MgB₂GeN₄ (space group I4̄2m) / LDA (remark: doubtful) / orientationally averaged effective hole mass (harmonic average): 0.695 m_0
kesterite-type CZSiS, in the Cu₂ZnGeS₄ lattice / r²SCAN / orientationally averaged effective hole mass (harmonic average): 1.120 m_0 / arithmetic mean of the Voigt and Reuss shear moduli: 38.33 GPa / VRH-averaged elastic modulus E: 98.04 GPa / c11: 106.0 GPa / c12: 55.16 GPa
MoV₂O₈ (space group Cmm2), under biaxial strain of +1% in the (010) plane / PBEsol / orientationally averaged effective hole mass (harmonic average): 1.931 m_0 / strain energy: 1.291 meV per atom / half-trace of the in-plane stress tensor (compression negative): 1.831 GPa
AlGaN2 (space group P3m1), +2.4% uniaxial strain along [0001] / SCAN / orientationally averaged effective hole mass (harmonic average): 0.576 m_0 / strain energy: 7.346 meV per atom / uniaxial stress (tension positive): 9.139 GPa
BeMg₃C₈ (space group Immm) / LDA (remark: doubtful) / orientationally averaged effective hole mass (harmonic average): 1.366 m_0
InGaSe3 (space group C2/m), sheet, 1 layer / r²SCAN+D3(BJ) / orientationally averaged effective hole mass (harmonic average): 2.750 m_0
Al2AsSb (space group R3m) / TASK / orientationally averaged effective hole mass (harmonic average): 0.288 m_0
Mg4InGaP2N8 (space group Pm) / r²SCAN (remark: doubtful) / orientationally averaged effective hole mass (harmonic average): 1.714 m_0
Cs2SiClBr5 (space group I4mm) / r²SCAN (remark: doubtful) / orientationally averaged effective hole mass (harmonic average): 1.370 m_0
WLa₂O₆ (space group Pmn2₁), under biaxial strain of -1.5% in the (001) plane / TASK (remark: doubtful) / orientationally averaged effective hole mass (harmonic average): 2.610 m_0
BAl₃P₃As (space group Pmm2) / r²SCAN / orientationally averaged effective hole mass (harmonic average): 0.327 m_0
BiCsS₂ (space group R3m) / r²SCAN / orientationally averaged effective hole mass (harmonic average): 1.636 m_0
Ga₂B₂N₃As (space group Imm2) / r²SCAN+rVV10 / orientationally averaged effective hole mass (harmonic average): 0.589 m_0
Cu2ZnZrSe3Te (space group Cm) / PBEsol / orientationally averaged effective hole mass (harmonic average): 0.227 m_0
Rb2Al2BiAsH2 (space group Pm), 1 + 1 superlattice / PBEsol (remark: doubtful) / orientationally averaged effective hole mass (harmonic average): 0.240 m_0
Hg₂SnMgS₄ (space group I4̄2m) / r²SCAN / orientationally averaged effective hole mass (harmonic average): 0.705 m_0
Ga2AlAs3 (space group Cmc21) / optPBE-vdW / orientationally averaged effective hole mass (harmonic average): 0.108 m_0
osmium tetraoxide (space group I4̄2m), under 2 GPa pressure / r²SCAN+D3(BJ) / orientationally averaged effective hole mass (harmonic average): 3.671 m_0
LaCu2BiO2Se2 (space group P4mm) / PBEsol (remark: doubtful: the gap is so narrow that the bands may be inverted) / orientationally averaged effective hole mass (harmonic average): 0.972 m_0
ordered Ba₀.₂₅Ca₀.₇₅O₃ (space group C2) / optB88-vdW / orientationally averaged effective hole mass (harmonic average): 2.601 m_0
Cd6TiO8 (space group Fm-3m), at 2 GPa / MGGAC / orientationally averaged effective hole mass (harmonic average): 0.891 m_0
Hg₂MgS₃ (space group Cm), Cm ordering / r²SCAN / orientationally averaged effective hole mass (harmonic average): 0.288 m_0 / optical transition energy (median): 4.904 eV / configurational energy (Cc ordering taken as zero): 2.124 meV per atom
HgAg₂SiSeTe₃ (space group Cm) / MS-B86bl / orientationally averaged effective hole mass (harmonic average): 0.146 m_0
InPbCsBr₅Cl (space group P1), under 3 GPa pressure / PBEsol+D3 / orientationally averaged effective hole mass (harmonic average): 1.265 m_0